Calculated properties

1. monoclinic RbVP2S7 (space group C2), at 600 K: r2SCAN+rVV10 κ-weighted median phonon group velocity for transport along the least conductive direction 1.1 km s⁻¹, median lifetime of the phonons responsible for heat conduction along the hardest heat-flow direction 1.3 ps
2. hexagonal GaTe (space group P6_3/mmc), at 300 K: r2SCAN+rVV10 median group velocity of heat-carrying phonons along the direction of highest thermal conductivity 1.5 km s⁻¹, median phonon lifetime (heat-carrying modes, κ_max direction) 53 ps
3. epsilon-MoO3, at 300 K: r2SCAN+rVV10 median group velocity of heat-carrying phonons along the direction of highest thermal conductivity 3.0 km s⁻¹, median phonon lifetime (heat-carrying modes, κ_max direction) 6.0 ps
4. Sr2CoO2Cl2 (space group I4/mmm), at 300 K: r2SCAN+U median group velocity of heat-carrying phonons along the direction of highest thermal conductivity 2.3 km s⁻¹, median phonon lifetime (heat-carrying modes, κ_max direction) 5.9 ps
5. orthorhombic BaY2Te4 (space group Pnma), at 300 K: r2SCAN+rVV10 κ-weighted median phonon group velocity for transport along the least conductive direction 1.2 km s⁻¹, median lifetime of the phonons responsible for heat conduction along the hardest heat-flow direction 14 ps
6. CrPTeS3 (space group C2/m), at 300 K: r2SCAN+rVV10 median group velocity of heat-carrying phonons along the direction of highest thermal conductivity 2.3 km s⁻¹, median phonon lifetime (heat-carrying modes, κ_max direction) 28 ps
7. monoclinic NaP4N7 (space group C2/c), at 300 K: DFT (r2SCAN) median group velocity of heat-carrying phonons along the direction of highest thermal conductivity 4.3 km s⁻¹, median phonon lifetime (heat-carrying modes, κ_max direction) 16 ps
8. monoclinic CoMn2O6 (space group C2/m), at 300 K: r2SCAN+U+rVV10 κ-weighted median phonon group velocity for transport along the least conductive direction 1.6 km s⁻¹, median lifetime of the phonons responsible for heat conduction along the hardest heat-flow direction 41 ps
9. trigonal CaSb4Te7 (space group P-3m1), at 300 K: r2SCAN+rVV10 median group velocity of heat-carrying phonons along the direction of highest thermal conductivity 1.1 km s⁻¹, median phonon lifetime (heat-carrying modes, κ_max direction) 8.3 ps
10. monoclinic Na3Sc(BO3)2 (space group P2_1/c), at 300 K: DFT (r2SCAN) median group velocity vg of the heat carriers 2.9 km s⁻¹
11. trigonal CaTaSbO6 (space group P-31c), at 300 K: DFT (r2SCAN) κ-weighted median phonon group velocity for transport along the least conductive direction 1.5 km s⁻¹, median lifetime of the phonons responsible for heat conduction along the hardest heat-flow direction 14 ps
12. Mg2Al2Se3S2 (space group P-3m1), at 300 K: r2SCAN+rVV10 median group velocity of heat-carrying phonons along the direction of highest thermal conductivity 2.2 km s⁻¹, median phonon lifetime (heat-carrying modes, κ_max direction) 14 ps